DFT results

Y6CoRh (Pmn21) by r²SCAN -> energy of formation -0.3 eV/atom
Ru2MnAl (Fm-3m, no. 225) by r²SCAN+SOC -> orbital moments (spins along [1 −1 0], Ru) 0.006 μB
VIr3 (Pm-3m), +1.5% uniaxial strain along [001] by optB88-vdW -> lowest optical phonon at the zone centre (negative if imaginary) 104.7 cm⁻¹
CaZn3O4 (Cm, no. 8) by B3LYP -> energy of formation -2.0 eV/atom
Y2PdIn (P4/mmm) by r²SCAN -> interband ε2 (3 eV) 9.6, interband ε2 (5 eV) 7.2
C14H6Ag2N2O10U (P-1, no. 2) by r²SCAN+rVV10 -> mean Bader basin volume (Ag) 20.3 Å³, mean Bader basin volume (U) 15.0 Å³, mean Bader basin volume (C) 8.2 Å³, mean Bader basin volume (O) 15.4 Å³, mean Bader basin volume (N) 13.1 Å³, mean Bader basin volume (H) 5.7 Å³
NaCuTe (P4/nmm, no. 129), electrons by HSE06+SOC -> highest power factor over relaxation time (with a coefficient of at least 100 microvolt per K, 300 K) 1.5 ×10¹⁰ W/(m K² s), highest power factor over relaxation time (with a coefficient of at least 100 microvolt per K, 600 K) 4.3 ×10¹⁰ W/(m K² s)
Ag2CuSbSe4 (I-42m, no. 121) by r²SCAN+rVV10 -> shear modulus 14 GPa, Young's modulus 38 GPa